DFT results

According to r²SCAN, WRh3 (space group Pm-3m) has a volume of the unit cell (4 atoms) of 56.33 Å³.

At the rev-vdW-DF2 level, stannite Cu2CdGeTe4 shows a volume of the unit cell (Z = 2) of 463.6 Å³ and a volume per atom of 28.98 Å³.

At the PBE level, Sn3GeO8 (space group No. 3) shows a unit cell volume of 143.2 Å³ and a number of formula units Z of 1.

At the PBEsol level, wurtzite aluminum arsenide (space group No. 186) shows a conventional cell volume (Z = 2) of 91.58 Å³.